When LaTeI (space group Pnma) is calculated with r²SCAN+D4 (remark: the crystal is unstable), the energy required to release solid I is 1.60 eV per atom.